Task: estimate the HSE12 result for AmO2 [Fm-3m].
Answer: unit cell volume (Z = 4) 155.2 Å³